Simulation summary

Ta4GeP (P4/mcc) by r2SCAN => elastic stiffness constant C11 376 GPa, elastic stiffness constant C12 165 GPa, elastic stiffness constant C13 159 GPa, elastic stiffness constant C33 317 GPa, elastic stiffness constant C44 102 GPa, elastic stiffness constant C66 123 GPa
Ba2AuIn4Sn3 (P-4m2) by r2SCAN => minimum indium–tin bond distance d_min 2.87 Å, minimum gold–indium bond distance d_min 2.89 Å, minimum barium–gold bond distance d_min 3.71 Å
α-quartz SiO2 (P3_221), C–C complex (CSi–CSi) by HSE06 (remark: the host may rearrange around C_Si–C_Si(-2); some electrons of C_Si–C_Si(-2) may be the host's own) => net spin magnetic moment ms at defect charge -2 0 μB
BaCoAsO6 (P312) by SOGGA => ΔEf -1.59 eV atom⁻¹
CuTi2O2(PO4)2 (P2_1/c) by r²SCAN shifted to the HSE06 gap => long-wavelength refractive index 1.87, ion-clamped dielectric constant 3.50, refractive index at 589 nm 1.90, birefringence in the long-wavelength limit 0.174, birefringence value (Δn) at λ = 589 nm 0.191, Abbe number (νd) 37
YbHg3 (P63/mmc) by r2SCAN => average net Bader charge per Yb atom 1.45 e, average net Bader charge per Hg atom -0.48 e
TaZrInGa (P4mm) by WC => D(E) averaged from about 0.4 eV below to about 0.4 eV above EF 0.503 states/eV per atom
C15 CaNi2 (Fd-3m) by r2SCAN => mean onsite force constant of the calcium atoms 93 N/m, mean onsite force constant of the nickel atoms 95 N/m
hexagonal LiPd (10-11)/monoclinic CaGa4O7 (100) Schottky contact by r²SCAN+rVV10 with HSE06 band edges (remark: this method failed a lab check: a barrier's change between two metals on one substrate) => ΦBn 0.43 eV, ΦBp 4.06 eV
MgZrRuRh (P-43m) by r²SCAN+rVV10 (remark: doubtful: it includes the strain energy of another functional's geometry) => ΔEf -0.59 eV atom⁻¹
Fe2(OH)3Cl (C2/m) by HSE06 => ion-clamped dielectric constant 2.99, refraction index 1.73, birefringence magnitude 0.037, optical reflectivity at photon energies below Eg 0.071, electronic polarizability 9.79 Å³ per formula unit
SrSnTeO6 (P312), Te on the Sn site (TeSn), at the defect's most favorable μ limit by r²SCAN with HSE06 band edges (remark: further charges may be stable) => defect formation energy of the +2 charge state for EF at the valence band edge -4.59 eV, defect formation energy of the +1 charge state for EF at the valence band edge -1.84 eV
melt-quenched amorphous Si-B-O-N (cation ratio Si:B = 90:10, N/(N+O) = 0.05) by r²SCAN+rVV10 (remark: a learned potential made the glass) => harmonic specific heat at 100 K 0.257 J g⁻¹ K⁻¹, harmonic specific heat at 150 K 0.408 J g⁻¹ K⁻¹, harmonic specific heat at 200 K 0.537 J g⁻¹ K⁻¹, harmonic specific heat at 250 K 0.647 J g⁻¹ K⁻¹, harmonic specific heat at 300 K 0.740 J g⁻¹ K⁻¹, harmonic specific heat at 400 K 0.885 J g⁻¹ K⁻¹
Co4Ga3Sn (R-3m) by HSE06 => D(E) averaged from about 0.2 eV below to about 0.2 eV above EF 0.338 states/eV per atom, near-EF spin polarization -28.90 %, highest spin moment of any atom 1.167 μB
Zr3MoN5 (Cmcm) by r2SCAN => ΔEf -1.48 eV atom⁻¹
BaCu2S2 (Pnma) by r2SCAN => K0 73 GPa
AcGa(PO4)2 (P-3) by r²SCAN with spin–orbit coupling => valence-band spin splitting Δv 0.00 meV, valence-band linear Rashba/Dresselhaus spin-splitting coefficient 0.00 eV Å, conduction-band spin splitting Δc 0.00 meV, conduction-band spin-splitting constant α 0.00 eV Å
BaAg4Al9 (I4/mcm) by r2SCAN => Ba 5d projected DOS at the Fermi level (states/eV per Ba atom) 0.42, Ag 4d projected DOS at the Fermi level (states/eV per Ag atom) 0.095, Al 3p projected DOS at the Fermi level (states/eV per Al atom) 0.26
Cs2LiIr(CN)6 (Fm-3m) by r2SCAN (remark: has imaginary modes) => ion-clamped dielectric constant 2.60, refraction index 1.61, birefringence magnitude 0.000, optical reflectivity at photon energies below Eg 0.055, electronic polarizability 25.6 Å³ per formula unit, frequency of the highest polar LO mode 2196 1/cm
Ti3Zn2Al2 (Cmmm) by r2SCAN => mean atoms-in-molecules (AIM) basin volume for Ti 12.6 Å³, mean atoms-in-molecules (AIM) basin volume for Zn 17.4 Å³, mean atoms-in-molecules (AIM) basin volume for Al 18.2 Å³
(100)-oriented elpasolite Cs2NaBiCl6 surface by r²SCAN+rVV10 => γ_surf 0.31 J/m^2
BAl3P3Sb (P3m1) by MACE-MPA-0 (machine-learned potential) => lowest zone-centre optic mode frequency (negative when imaginary) 50.75 1/cm
KNaHfCl6 (P-31c) by r²SCAN+rVV10 => electron band mass 13.00 m0
TiAu4 (C2/m), Co-for-Ti substitution (CoTi), sublattice concentration 1/6 by PBEsol => D(E) averaged from about 0.4 eV below to about 0.4 eV above EF 0.558 states/eV per atom, near-EF spin polarization -16.35 %, M_tot per cell 2.605 μB, highest spin moment of any atom 1.943 μB